Computed values

1. BiPd2Te3 in P3m1, trigonal: r2SCAN+rVV10 shear modulus 24 GPa, Young's modulus of elasticity 64 GPa
2. NiCu5 in P-3m1: DFT-r2SCAN shear modulus 65 GPa, Young's modulus of elasticity 174 GPa
3. tetragonal iron hemiboride in I4/mcm, tetragonal: DFT-r2SCAN shear modulus 138 GPa
4. Ti2PtP2 in P63/mmc, hexagonal: DFT-r2SCAN shear modulus 37.1 GPa, Young's modulus of elasticity 103 GPa, Poisson ratio 0.39, theoretical density 7.44 g cm⁻³, bulk modulus 148 GPa, A_U 3.2
5. Sr3Ir8Ge7Si in Amm2: DFT-r2SCAN shear modulus 59 GPa, Young's modulus of elasticity 149 GPa
6. osmium ditelluride in Pnnm, orthorhombic: DFT-r2SCAN shear modulus 85.4 GPa, Young's modulus of elasticity 210 GPa, Poisson ratio 0.23, theoretical density 10.6 g cm⁻³, bulk modulus 129 GPa, A_U 0.41
7. Ba2ZnOsO6 in Fm-3m: DFT-r2SCAN shear modulus 62 GPa, Young's modulus of elasticity 162 GPa
8. Ba2CaAl2Ge2 in Immm, orthorhombic: DFT-r2SCAN shear modulus 22.2 GPa, Young's modulus of elasticity 55.3 GPa, Poisson ratio 0.24, theoretical density 4.11 g cm⁻³, bulk modulus 35.2 GPa, A_U 0.78
9. Ba2MnO4 in I4/mmm, tetragonal: r2SCAN+U shear modulus 56.7 GPa, Young's modulus of elasticity 145 GPa, Poisson ratio 0.28, theoretical density 6.38 g cm⁻³, bulk modulus 108 GPa, A_U 0.67
10. Li7Mg6 in R-3m, rhombohedral: DFT-r2SCAN shear modulus 15 GPa, Young's modulus of elasticity 38 GPa
11. Sr2Ni3Zn2 in C2/m, monoclinic: DFT-r2SCAN shear modulus 24.6 GPa, Young's modulus of elasticity 64.4 GPa, Poisson ratio 0.31, theoretical density 5.51 g cm⁻³, bulk modulus 56.1 GPa, A_U 0.99
12. IrPdGe2 in Pmc21, orthorhombic: DFT-r2SCAN shear modulus 78.1 GPa, Young's modulus of elasticity 202 GPa, Poisson ratio 0.29, theoretical density 11.6 g cm⁻³, bulk modulus 160 GPa, A_U 0.29
13. Sc3Cu2Al in P4/mmm, tetragonal: DFT-r2SCAN shear modulus 47.3 GPa, Young's modulus of elasticity 121 GPa, Poisson ratio 0.28, theoretical density 4.50 g cm⁻³, bulk modulus 90.5 GPa, A_U 0.93
14. NiPd5Zn6 in Cmmm, orthorhombic: DFT-r2SCAN shear modulus 57.9 GPa, Young's modulus of elasticity 155 GPa, Poisson ratio 0.34, theoretical density 10 g cm⁻³, bulk modulus 162 GPa, A_U 1.6
15. Ca3Fe2Re2O12 in P1, triclinic: r2SCAN+U shear modulus 59 GPa, Young's modulus of elasticity 153 GPa
16. BEL in C2/c, monoclinic: DFT-PBEsol shear modulus 80 GPa, Young's modulus of elasticity 204 GPa
17. Li4Al8Nb3VN16 in P21, monoclinic: DFT-r2SCAN shear modulus 78 GPa, Young's modulus of elasticity 197 GPa
18. La3AuSi3 in Imm2, orthorhombic: DFT-r2SCAN shear modulus 40.6 GPa, Young's modulus of elasticity 103 GPa, Poisson ratio 0.27, theoretical density 6.62 g cm⁻³, bulk modulus 75.9 GPa, A_U 0.24
19. TiRuAs in Ima2, orthorhombic: DFT-r2SCAN shear modulus 76.2 GPa, Young's modulus of elasticity 203 GPa, Poisson ratio 0.33, theoretical density 8.36 g cm⁻³, bulk modulus 199 GPa, A_U 0.11
20. Sc7MoB24O48 in P1, triclinic: DFT-r2SCAN shear modulus 27 GPa, Young's modulus of elasticity 68 GPa
21. Zn2SnSiN4 in Pmn21: DFT-r2SCAN shear modulus 93 GPa, Young's modulus of elasticity 236 GPa
22. Sn5(PO4)6 in R-3, rhombohedral: DFT-r2SCAN shear modulus 50.2 GPa, Young's modulus of elasticity 122 GPa, Poisson ratio 0.21, theoretical density 4.12 g cm⁻³, bulk modulus 66.0 GPa, A_U 0.56
23. Cs2Li6HfTe6 in R-3, rhombohedral: r2SCAN+rVV10 shear modulus 8 GPa, Young's modulus of elasticity 21 GPa
24. Mn2FeGa in Imm2: DFT-r2SCAN shear modulus 70 GPa
25. Ti3Mn2Rh in P4/mmm, tetragonal: DFT-r2SCAN shear modulus 67.5 GPa, Young's modulus of elasticity 178 GPa, Poisson ratio 0.32, theoretical density 7.22 g cm⁻³, bulk modulus 162 GPa, A_U 0.93
26. V5Ru6Pt in Immm, orthorhombic: DFT-r2SCAN shear modulus 98.1 GPa, Young's modulus of elasticity 263 GPa, Poisson ratio 0.34, theoretical density 10.8 g cm⁻³, bulk modulus 274 GPa, A_U 0.41
27. C10H10N4O2 in C2/c, monoclinic: r2SCAN+rVV10 shear modulus 7.8 GPa, Young's modulus of elasticity 19.6 GPa, Poisson ratio 0.25, theoretical density 1.58 g cm⁻³, bulk modulus 10.9 GPa, A_U 2.0
28. Ti2Ru3As2 in R3m: DFT-r2SCAN shear modulus 87.3 GPa, Young's modulus of elasticity 230 GPa, Poisson ratio 0.32, theoretical density 8.66 g cm⁻³, bulk modulus 208 GPa, A_U 0.06
29. CdCON2H4Cl2 in P-1: r2SCAN+rVV10 shear modulus 8.2 GPa, Young's modulus of elasticity 21.6 GPa, Poisson ratio 0.32, theoretical density 2.88 g cm⁻³, bulk modulus 15.8 GPa, A_U 3.6
30. V4AlSiC2 in P-6m2, hexagonal: DFT-r2SCAN shear modulus 134 GPa, Young's modulus of elasticity 328 GPa, Poisson ratio 0.22, theoretical density 5.10 g cm⁻³, bulk modulus 198 GPa, A_U 0.32
31. MnMo3Sb4O4F36 in P1, triclinic: r2SCAN+U+rVV10 shear modulus 10 GPa, Young's modulus of elasticity 26 GPa
32. Sm2O2(O2) in C2/m: DFT-r2SCAN shear modulus 62 GPa, Young's modulus of elasticity 164 GPa